Task: estimate the r2SCAN with HSE06 band edges result for calcium ferrite-type MgAl2O4 (Pnma).
Answer: p-type doping limit above the VBM 1.25 eV and depth of the n-type pinning level below E_C 2.16 eV

Q: What does r2SCAN with HSE06 band edges give for ordered Hf0.25Zr0.75O2 (P1) (remark: only lower bounds)?
A: The p-type doping limit above the VBM is 1.03 eV and the depth of the n-type pinning level below E_C is 0.03 eV.

Q: What does r2SCAN with HSE06 band edges give for triclinic Mg2B2O5 (remark: only lower bounds)?
A: The p-type doping limit above the VBM is 0.58 eV and the depth of the n-type pinning level below E_C is 1.55 eV.